First-principles data

MgIr6P4 (P-6m2) by r2SCAN meta-GGA => Ir 5d projected DOS at the Fermi level (states/eV per Ir atom) 0.58, P 3p projected DOS at the Fermi level (states/eV per P atom) 0.20